Computed values

[HISS] Au3Hf2Pd (space group P4mm), (110) surface plane, slab thickness = 7.4 Å (remark: doubtful: it includes the strain energy of another functional's geometry): surface formation energy = 1.59 J m⁻²